Simulation summary

formula	method	remark	cell volume (hexagonal axes, 30 atoms) [Å³]
pyrophanite (manganese(II) titanate)	r2SCAN+D3	D3 may have made this false	326.1